We ran a learned potential, quasi-harmonic to first order, on a structure that the potential relaxed and DFT didn't on monoclinic Ga$_{2}$O$_{3}$ [C2/m] and found that its orientationally averaged coefficient of linear thermal expansion α at 300 K from a machine-learned interatomic potential is 4.7 ppm/°C, its average coefficient of linear thermal expansion between 300 and 1000 K from a machine-learned interatomic potential is 6.1 ppm/°C, its mean Grüneisen constant at 300 K using a machine-learned force field is 0.91 and its thermal pressure coefficient at 300 K from a machine-learning potential is 2.59 MPa/K. Measurements on Ga2O3 (α (corundum), R-3c) find a linear thermal expansion coefficient of 11 10⁻⁶/K (powder, along c).